DFT results

Calculations on Ti2PdPtCu2In2 (P-4m2) with r²SCAN yield a volume per atom of 15.8 Å³ per atom.

Calculations on Rh1 Si2 Y1 (R-3m, No. 166) with r²SCAN yield a volume per atom of 17.5 Å³ per atom.

With r²SCAN, we obtain for Ag1 Cl6 Na1 Rh1 (P-31c, No. 163) a volume per atom of 22.6 Å³ per atom.

Calculations on NiUO4 (Imma) with r2SCAN+U yield a volume per atom of 12.1 Å³ per atom.

Calculations on O5 Sb2 Tl4 (Cm, No. 8) with r²SCAN yield a volume per atom of 23.7 Å³ per atom.

With r²SCAN, we obtain for Cs3 F6 Ir1 (C2/m, No. 12) a volume per atom of 21.6 Å³ per atom.

Calculations on Al1 Cu1 Mg2 Se4 (I-4, No. 82) with r²SCAN yield a volume per atom of 23.9 Å³ per atom.

Calculations on BiCoPaO5 (C2/c) with r2SCAN+U yield a volume per atom of 15.4 Å³ per atom.

Calculations on RaIrNiSe6 (P-6m2) with r²SCAN (remark: doubtful: the cell's symmetry or starting geometry may have kept it from a lower structure) yield a volume per atom of 26.8 Å³ per atom.

Calculations on Cu1 Ga1 Te4 Zn2 (I-42m, No. 121) (-0.8% biaxial strain in the (100) plane) with GGA-PBEsol yield a volume per atom of 27.1 Å³ per atom.

With r²SCAN, we obtain for CaNi5N4 (P4/mmm) a volume per atom of 11.7 Å³ per atom.

With r2SCAN+U, we obtain for NaUO2(CO3) (Pmn21) a volume per atom of 14.4 Å³ per atom.